Calculated properties

We ran PBEsol+DMFT on HfVSi (Fmmm) and found that its electronic heat capacity coefficient γ is 4.446 mJ/(mol K²).